{"compound": "Co1 Ga1 O3", "space_group": "Pm-3m", "method": "SevenNet-l3i5 (machine-learned potential)", "unit cell volume [Å³]": 50.27, "number of atoms in the cell": 5}
{"compound": "SnGe", "space_group": "P63mc", "method": "DFT-r2SCAN", "unit cell volume [Å³]": 115.1, "number of formula units Z": 2, "volume per atom [Å³]": 28.76}
{"compound": "Ca1 Ga4", "space_group": "I4/mmm", "method": "DFT-HSE06", "unit cell volume (10 atoms) [Å³]": 204.1, "volume per atom [Å³]": 20.41}
{"compound": "BaMnRuP2", "space_group": "P4/nmm", "method": "DFT-r2SCAN", "unit cell volume [Å³]": 206.0, "number of formula units Z": 2}